Simulation summary

r²SCAN gives titanium manganese silicide (Ti2MnSi2) in P4/mbm, no. 127 a plasma energy of 3.13 eV, an rms band velocity at the Fermi level of 3.36 ×10⁵ m/s, a figure of merit ρ_0λ of 17.4 ×10⁻¹⁶ Ω m², a min. plasma freq. of 3.07 eV, a largest principal plasma frequency of 3.15 eV and a resistivity–mean free path product along the best axis of 17.1 ×10⁻¹⁶ Ω m². r²SCAN gives Ca3AgZn3 intermetallic in C2/m, no. 12 a plasma energy of 3.94 eV, an rms band velocity at the Fermi level of 4.67 ×10⁵ m/s, a figure of merit ρ_0λ of 16.2 ×10⁻¹⁶ Ω m², a min. plasma freq. of 2.88 eV, a largest principal plasma frequency of 4.44 eV and a resistivity–mean free path product along the best axis of 12.8 ×10⁻¹⁶ Ω m². r²SCAN predicts that Ca2Ni3AgSb4 in P-4m2 has a plasma energy of 3.81 eV, an rms band velocity at the Fermi level of 5.60 ×10⁵ m/s, a figure of merit ρ_0λ of 19.9 ×10⁻¹⁶ Ω m², a min. plasma freq. of 3.19 eV, a largest principal plasma frequency of 4.09 eV and a resistivity–mean free path product along the best axis of 17.1 ×10⁻¹⁶ Ω m². r²SCAN gives Ca5Mg3 in I4/mcm a plasma energy of 3.72 eV, an rms band velocity at the Fermi level of 4.53 ×10⁵ m/s, a figure of merit ρ_0λ of 17.2 ×10⁻¹⁶ Ω m², a min. plasma freq. of 3.67 eV, a largest principal plasma frequency of 3.82 eV and a resistivity–mean free path product along the best axis of 17.0 ×10⁻¹⁶ Ω m². r²SCAN predicts that Y2CrNiSi2C in Cm has a plasma energy of 2.26 eV, an rms band velocity at the Fermi level of 2.63 ×10⁵ m/s, a figure of merit ρ_0λ of 26.8 ×10⁻¹⁶ Ω m², a min. plasma freq. of 1.96 eV, a largest principal plasma frequency of 2.44 eV and a resistivity–mean free path product along the best axis of 22.4 ×10⁻¹⁶ Ω m². r²SCAN predicts that Ca3Au7Ga4 intermetallic in C2/m, no. 12 has a plasma energy of 4.28 eV, an rms band velocity at the Fermi level of 6.27 ×10⁵ m/s, a figure of merit ρ_0λ of 18.0 ×10⁻¹⁶ Ω m², a min. plasma freq. of 3.90 eV, a largest principal plasma frequency of 4.86 eV and a resistivity–mean free path product along the best axis of 14.4 ×10⁻¹⁶ Ω m². r²SCAN gives KZrS2 in R-3m a plasma energy of 3.66 eV, an rms band velocity at the Fermi level of 5.29 ×10⁵ m/s, a figure of merit ρ_0λ of 20.0 ×10⁻¹⁶ Ω m², a min. plasma freq. of 1.06 eV, a largest principal plasma frequency of 4.42 eV and a resistivity–mean free path product along the best axis of 13.7 ×10⁻¹⁶ Ω m². r²SCAN gives Sc2W2Si2C in C2/m, no. 12 a plasma energy of 2.69 eV, an rms band velocity at the Fermi level of 4.49 ×10⁵ m/s, a figure of merit ρ_0λ of 33.2 ×10⁻¹⁶ Ω m², a min. plasma freq. of 2.36 eV, a largest principal plasma frequency of 3.11 eV and a resistivity–mean free path product along the best axis of 25.7 ×10⁻¹⁶ Ω m². r²SCAN predicts that BaNiCuGa intermetallic in R3m, no. 160 has a plasma energy of 4.80 eV, an rms band velocity at the Fermi level of 5.17 ×10⁵ m/s, a figure of merit ρ_0λ of 12.6 ×10⁻¹⁶ Ω m², a min. plasma freq. of 2.42 eV, a largest principal plasma frequency of 5.63 eV and a resistivity–mean free path product along the best axis of 9.60 ×10⁻¹⁶ Ω m². r²SCAN gives Lu2AlSi2 in Immm a plasma energy of 4.47 eV, an rms band velocity at the Fermi level of 5.68 ×10⁵ m/s, a figure of merit ρ_0λ of 15.3 ×10⁻¹⁶ Ω m², a min. plasma freq. of 3.35 eV, a largest principal plasma frequency of 5.64 eV and a resistivity–mean free path product along the best axis of 10.1 ×10⁻¹⁶ Ω m². r²SCAN predicts that Rh2AuIn intermetallic in P4/mmm, no. 123 has a plasma energy of 4.52 eV, an rms band velocity at the Fermi level of 4.35 ×10⁵ m/s, a figure of merit ρ_0λ of 12.0 ×10⁻¹⁶ Ω m², a min. plasma freq. of 4.49 eV, a largest principal plasma frequency of 4.54 eV and a resistivity–mean free path product along the best axis of 11.6 ×10⁻¹⁶ Ω m². r²SCAN gives Th2Ni17-type Y2Zn17 a plasma energy of 4.06 eV, an rms band velocity at the Fermi level of 6.48 ×10⁵ m/s, a figure of merit ρ_0λ of 20.8 ×10⁻¹⁶ Ω m², a min. plasma freq. of 3.96 eV, a largest principal plasma frequency of 4.24 eV and a resistivity–mean free path product along the best axis of 19.6 ×10⁻¹⁶ Ω m². r²SCAN+rVV10 gives InSn2Bi intermetallic in Pmmn, no. 59 a plasma energy of 7.29 eV, an rms band velocity at the Fermi level of 11.4 ×10⁵ m/s, a figure of merit ρ_0λ of 11.0 ×10⁻¹⁶ Ω m², a min. plasma freq. of 6.89 eV, a largest principal plasma frequency of 7.73 eV and a resistivity–mean free path product along the best axis of 9.81 ×10⁻¹⁶ Ω m². r²SCAN predicts that calcium zinc germanide (Ca2Zn5Ge) in Cmcm, no. 63 has a plasma energy of 3.72 eV, an rms band velocity at the Fermi level of 4.53 ×10⁵ m/s, a figure of merit ρ_0λ of 17.2 ×10⁻¹⁶ Ω m², a min. plasma freq. of 3.10 eV, a largest principal plasma frequency of 4.19 eV and a resistivity–mean free path product along the best axis of 14.8 ×10⁻¹⁶ Ω m². r²SCAN gives LaScIr2Ga2 intermetallic in P-3m1, no. 164 a plasma energy of 4.50 eV, an rms band velocity at the Fermi level of 4.53 ×10⁵ m/s, a figure of merit ρ_0λ of 11.8 ×10⁻¹⁶ Ω m², a min. plasma freq. of 3.67 eV, a largest principal plasma frequency of 4.86 eV and a resistivity–mean free path product along the best axis of 10.4 ×10⁻¹⁶ Ω m². r²SCAN gives yttrium oxide (YO) in Fddd, no. 70 a plasma energy of 1.24 eV, an rms band velocity at the Fermi level of 3.02 ×10⁵ m/s, a figure of merit ρ_0λ of 104 ×10⁻¹⁶ Ω m², a min. plasma freq. of 0.85 eV, a largest principal plasma frequency of 1.63 eV and a resistivity–mean free path product along the best axis of 68.3 ×10⁻¹⁶ Ω m².